Computed values

Fe9Al2B9 [Cmcm]; r²SCAN; unit cell volume 685.6 Å³; number of atoms in the cell 80
ScTiFe2Re2 [Imm2]; r²SCAN (remark: doubtful); unit cell volume (Z = 2) 183.6 Å³
HfPd2 [P6/mmm]; HSE; unit cell volume 51.19 Å³; number of atoms in the cell 3
fcc Ti; GFN1-xTB (tight binding); unit cell volume 73.47 Å³; number of atoms in the cell 4
K2IrVO6 [Fm-3m]; r²SCAN; unit cell volume (Z = 4) 452.4 Å³
TaNb6P7 [P-6m2]; GGA-PBE; unit cell volume 224.1 Å³; number of atoms in the cell 14
Li3VO4 [Pmn21]; r2SCAN+rVV10; unit cell volume (16 atoms) 165.4 Å³; volume per atom 10.34 Å³
SnSiO3 [R3m]; r²SCAN; unit cell volume (hexagonal axes, Z = 3) 152.4 Å³
CaZnNI [P63mc]; r²SCAN; unit cell volume 160.4 Å³; number of formula units Z 2
TiRu2 [P-6m2]; PET-OMAD-S (machine-learned potential); unit cell volume 84.09 Å³; number of formula units Z 2
ZrRh2 [Fd-3m]; GGA-PBEsol; unit cell volume 385.4 Å³; number of atoms in the cell 24
MgSc4Zr [P4/mmm]; r²SCAN; unit cell volume 144.5 Å³; number of atoms in the cell 6
KLiTe [P4/nmm]; r2SCAN+rVV10; unit cell volume 176.5 Å³; number of atoms in the cell 6
In4N2PAs [P3m1]; PET-OMat-S (machine-learned potential); unit cell volume 172.5 Å³; number of formula units Z 1
Li4CrBr6F [F-43m]; r2SCAN+U; unit cell volume 1212 Å³; number of atoms in the cell 48
Mn2AlSb [P21]; PET-OMat-S (machine-learned potential); unit cell volume (Z = 2) 124.8 Å³
TaBS [P-3m1]; r2SCAN+rVV10; unit cell volume 84.12 Å³; number of formula units Z 2
Cu2CdSiSeS3 [Cm]; r2SCAN+rVV10; unit cell volume 313.8 Å³; number of formula units Z 2
Cs2CaSiO4 [Cmc21]; r²SCAN; unit cell volume 660.8 Å³; number of formula units Z 4
NaLiHfO3 [C2/c]; r²SCAN; unit cell volume 267.8 Å³; number of atoms in the cell 24
In2GaPAs2 [P3m1]; MACE-MPA-0 (machine-learned potential); unit cell volume (6 atoms) 160.3 Å³; volume per atom 26.72 Å³
W2Mn3Co [R-3m]; r²SCAN; unit cell volume (hexagonal axes) 229.3 Å³; number of formula units Z 3
InGaAsSb [R3m]; MACE-MPA-0 (machine-learned potential); unit cell volume (hexagonal axes) 362.2 Å³; number of formula units Z 3
cubic BaF2 [Fm-3m]; r2SCAN, at 300 K with vibrations; unit cell volume (Z = 4) 242.2 Å³
CaIrRhO6 [P312]; MS-PBEl; unit cell volume (Z = 1) 118.8 Å³; volume per atom 13.20 Å³
ScGaN2 [P3m1]; GGA-PBE; unit cell volume (4 atoms) 52.90 Å³
monoclinic ZrO2 [P21/c]; GGA-PBE (remark: doubtful); unit cell volume 144.2 Å³; number of formula units Z 4; volume per atom 12.02 Å³
Sr2HIO6 [P1]; r²SCAN; unit cell volume 132.2 Å³; number of atoms in the cell 10
BaSrTi2O6 [Pmm2]; PET-OMat-S (machine-learned potential); unit cell volume 129.4 Å³; number of atoms in the cell 10
Hf5Zn3 [P4/mmm]; PET-OMat-S (machine-learned potential); unit cell volume (8 atoms) 154.6 Å³; volume per atom 19.33 Å³
Ca12MgZn6 [Im-3]; r²SCAN; unit cell volume (Z = 2) 1192 Å³
HfCo2Au [P4/mmm]; HSE (remark: doubtful); unit cell volume 59.98 Å³; number of formula units Z 1